Simulation summary

Within r2SCAN+rVV10, La7C2Bi3 (Cmmm) is found to have a bismuth 6s band centre (filled states only, Fermi level at zero) of -10.95 eV, a Bi 6p orbital occupancy per atom of 3.6 and a bismuth 6p band centre (filled states only, Fermi level at zero) of -2.58 eV.
Within DFT-r2SCAN, LaRhP (I4_1md) is found to have a phosphorus 3p band centre (filled states only, Fermi level at zero) of -3.51 eV.
Within DFT-r2SCAN, Pa2ScB6C3 (P6/mmm) is found to have a boron 2p band centre (filled states only, Fermi level at zero) of -5.04 eV, a C 2p orbital occupancy per atom of 3.1 and a carbon 2p band centre (filled states only, Fermi level at zero) of -5.18 eV.
Y4CAs (C2/c) was studied in r2SCAN+rVV10, where its arsenic 4p band centre (filled states only, Fermi level at zero) equals -2.93 eV.